First-principles data

compound & space group & theory & shortest O–neighbor distance in the first coordination shell [angstrom] & longest O–X distance (X = first-shell neighbor) [angstrom] \\
\hline
monoclinic germanium dioxide & C2/m, No. 12 & HSE06 & 1.717 & 1.746 \\